First-principles data

## BaN2 in #15, (001) face, outermost layer a half layer of N, subsurface a half layer of N and Ba
DFT (r2SCAN) results
vacuum work function: 2.82 eV

## Cs2U4Nb4O23 in #8
DFT (r2SCAN) results
average Bader volume per Cs atom: 37.1 Å^3
average Bader volume per U atom: 14.4 Å^3
average Bader volume per Nb atom: 9.8 Å^3
average Bader volume per O atom: 16.6 Å^3